Calculated properties

| crystal | space group | theory | result |
|---|---|---|---|
| In2O3 | Pbcn | DFT (LDA) | cell volume 243.5 Å³; number of formula units Z 4 |
| Ga4AlP5 | Imm2 | DFT-PBE | cell volume (20 atoms) 417.1 Å³ |